r²SCAN+rVV10 with HSE06 band edges run on HgGa4Sb4Te (R3m), Te vacancy, in the growth that favours it most finished: formation energy with the Fermi level at midgap = 0.98 eV
r²SCAN with HSE06 band edges run on PbUO2(SeO3)2 (Pmc2_1, #26), point defect H_i, at the chemical potential limit most favorable to the defect finished: formation energy with the Fermi level at midgap = 0.67 eV